First-principles data

[a photodiode's simulation (drift-diffusion, with HSE06's gap and carriers and r²SCAN+rVV10's spectrum)] GeInTe3 in P-31m: photodiode bandwidth = 6.67 GHz, bandwidth-efficiency product = 4.23 GHz, saturation current density = 1438.8 A/cm², quantum efficiency at 980 nm = 63 %